Calculated properties

| Formula | Symmetry | Theory | Remark | Result |
|---|---|---|---|---|
| tetragonal CaPt2ScZr | I-4m2 | DFT-r2SCAN | - | unit cell volume (10 atoms) 227.7 Å³ |
| monoclinic KO3Tc | P2_1/m | DFT-PBEsol | - | unit cell volume 209.5 Å³; number of atoms in the cell 10 |
| orthorhombic F2OTe | Cmcm | DFT-r2SCAN | - | unit cell volume 221.3 Å³; number of atoms in the cell 16 |
| tetragonal Ga5IrU | P4/mmm | DFT-r2SCAN | - | unit cell volume (Z = 1) 123.9 Å³; volume per atom 17.70 Å³ |
| α-CoV2O6 | C2/m | DFT-r2SCAN | - | unit cell volume (18 atoms) 201.4 Å³; volume per atom 11.19 Å³ |
| trigonal Ga2LaPt2Sr | P-3m1 | DFT-HSE06 | - | unit cell volume 140.9 Å³; number of formula units Z 1 |
| tetragonal As2Ni4Y | P4_2/mnm | DFT (LDA) | - | unit cell volume (14 atoms) 184.9 Å³ |
| Ge2SbGaTe5 | P3m1 | rev-vdW-DF2 | - | unit cell volume (9 atoms) 255.6 Å³; volume per atom 28.40 Å³ |
| monoclinic S4SiTl4 | Cc | DFT-PBE | - | unit cell volume 1090 Å³; number of atoms in the cell 36; volume per atom 30.29 Å³ |
| triclinic ordered Ba0.75Sr0.25MoO4 | P1 | DFT-r2SCAN | - | unit cell volume 389.3 Å³; number of atoms in the cell 24 |
| orthorhombic Ag2F5LiNa2 | Imm2 | DFT-PBE | - | unit cell volume 269.3 Å³; number of formula units Z 2 |
| monoclinic BaO9Sn3Sr2 | C2 | DFT-r2SCAN | - | unit cell volume (Z = 4) 814.8 Å³ |
| MnGe2SeTe2 | I4/mmm | DFT-PBEsol | not the ground state | unit cell volume 283.5 Å³; number of formula units Z 2; volume per atom 23.63 Å³ |
| AgRhP2O7 | P21/c | r2SCAN+D4 | - | unit cell volume 511.7 Å³; number of atoms in the cell 44 |
| GaAuBi2 | R3m | DFT-r2SCAN | - | unit cell volume (hexagonal axes) 385.2 Å³; number of atoms in the cell 12; volume per atom 32.10 Å³ |
| Ca2Pd3Si | R-3m | DFT (LDA) | - | unit cell volume (hexagonal axes, Z = 3) 309.8 Å³ |
| ScZn2SbS6 | R3 | DFT-PBEsol | - | unit cell volume (hexagonal axes) 587.5 Å³; number of atoms in the cell 30 |
| rock-salt VN | Fm-3m | DFT-PBE | - | unit cell volume (8 atoms) 69.96 Å³ |
| tetragonal Al3HgIr4 | P4/mmm | DFT-PBEsol | - | unit cell volume 114.5 Å³; number of formula units Z 1; volume per atom 14.31 Å³ |
| ScSiSe3 | Cmc21 | r2SCAN+rVV10 | - | unit cell volume 464.4 Å³; number of formula units Z 4 |
| orthorhombic NbSi4Ti2Zr | Pmmm | DFT-r2SCAN | - | unit cell volume (Z = 1) 125.8 Å³ |
| trigonal C2Ge2Nb3Ti | P3m1 | DFT-HSE06 | - | unit cell volume 111.1 Å³; number of atoms in the cell 8 |
| monoclinic ordered Mg0.5Zn0.5I2 | P2/m | rev-vdW-DF2 | - | unit cell volume (6 atoms) 198.4 Å³; volume per atom 33.07 Å³ |
| marcasite iron disulfide | - | PET-OMat-S (machine-learned potential) | - | unit cell volume 81.39 Å³; number of atoms in the cell 6 |